Computed values

[r²SCAN] Y2AsO [Pmmn]: T_lum (film thickness 10 nm) = 57 %, hyperbolic window width = 0.48 eV, mean interband ε″ (800–2500 nm) = 6.4
[r2SCAN+rVV10] W2TeSe3 [P-6m2]: electron density-of-states effective mass = 2.3 mₑ, effective density of states for electrons at room temperature = 8.6e+19 cm^-3, energy difference between the first and second conduction bands = 0.00 eV, hole effective mass m_h* = 0.90 mₑ, m_dh* = 2.0 mₑ, effective density of states for holes at room temperature = 7e+19 cm^-3
[r2SCAN+rVV10] C₂₄H₂₆N₄ [P1̄]: hole mass 22° off [11̄0] = 21 mₑ, hole mass 13° off [111] = 30 mₑ, hole mass 12° off [011̄] = 38 mₑ
[r2SCAN+rVV10 shifted to the HSE06 gap] TiLa₂Rb₂S₆ [C2/m]: n(0) = 2.29, clamped-ion dielectric permittivity ε(∞) = 5.24, RI at 589 nm = 2.53, zero-frequency electronic birefringence Δn(0) = 0.210, optical anisotropy Δn (589 nm) = 0.344, threshold energy for direct absorption of 1 per micrometer = 2.71 eV
[r²SCAN] Bi₃SbSe₃ [P2₁/m], As_Bi defect (next to 1 Sb and 5 Se), 1-in-12 replacement: substitutional energy = 0.7 eV
[r²SCAN] GaNb₂B [P6₃/mmc]: free-carrier plasma energy without interband screening = 3.53 eV, minimum unscreened plasma energy over polarizations = 3.34 eV, lowest plasmon energy ħω_pl = 19.64 eV, percentage of solar radiation absorbed by an opaque slab = 49 %, T_lum (film thickness 10 nm) = 25 %, hyperbolic window width = 0.00 eV
[r²SCAN] SnRuMg [P4/nmm]: shear modulus = 34.5 GPa, modulus of elasticity in tension = 90.6 GPa, Poisson's ratio = 0.31, crystal density = 6.80 g/cm³, bulk modulus under hydrostatic loading = 80.9 GPa, universal anisotropy index A^U = 1.6
[WC] SnInCuTe₃Se [P1]: heat of formation = -0.2 eV/atom
[r²SCAN] CrCo2Zn [P4/mmm]: occupation n_3d per Cr atom = 5.2, occupied Cr 3d band center relative to the Fermi level = -2.32 eV, occupation n_3d per Co atom = 7.9, occupied Co 3d band center relative to the Fermi level = -2.30 eV, occupation n_3d per Zn atom = 10, occupied Zn 3d band center relative to the Fermi level = -7.28 eV
[r²SCAN] Ca₈N₄Se [F4̄3m]: lattice vibrational free energy at 50 K = 43 meV per atom, lattice vibrational free energy at 100 K = 41 meV per atom, lattice vibrational free energy at 200 K = 27 meV per atom, lattice vibrational free energy at 298 K = 4 meV per atom, lattice vibrational free energy at 600 K = -107 meV per atom, lattice vibrational free energy at 1000 K = -314 meV per atom
[r²SCAN] RuPuSr₂O₆ [P2₁/c]: heat of formation = -2.7 eV/atom
[HSE06] BaIrAlO6 [P312], (11-20) surface, 7.6 Å film: computed VBM–CBM gap = 1.0 eV